layered perovskite Sr2Nb2O7 [Cmc21, No. 36] was studied in PBEsol, where its unit cell volume equals 604.2 Å³ and its number of formula units Z equals 4.
La4Fe4Si5Ge3 [Cm] was studied in PBEsol, where its unit cell volume equals 571.2 Å³ and its number of formula units Z equals 2.